{"formula": "Sc2NiAs2", "sg": "P63mc", "xc": "r²SCAN", "main component V_zz of the EFG tensor at Ni [×10²¹ V/m²]": 0.41, "EFG asymmetry parameter η at the Ni site": 0.00, "magnitude of C_Q(Ni) [MHz]": 1.62, "highest pure quadrupole resonance frequency of nickel [MHz]": 0.812}
{"formula": "monoclinic Be2Sn2As3P", "sg": "C2", "case": "300 K", "xc": "r²SCAN", "phonon frequency at 50% of cumulative κ_lat (grain size 100 nm) [1/cm]": 67, "phonon frequency at 90% of cumulative κ_lat (grain size 100 nm) [1/cm]": 142}
{"formula": "titania-B", "xc": "r²SCAN", "stiffness coefficient c46 [GPa]": -8.1}
{"formula": "Te-Ge-Sb glass (20 at.% Ge and 11 at.% Sb, balance Te)", "xc": "r²SCAN+rVV10", "remark": "a learned potential made the glass", "density [g/cm³]": 5.592, "Young's modulus (Y) [GPa]": 22.377, "⟨CN⟩": 2.613, "average bond distance [Å]": 2.756, "formation energy relative to the pure elements [eV atom⁻¹]": 0.045}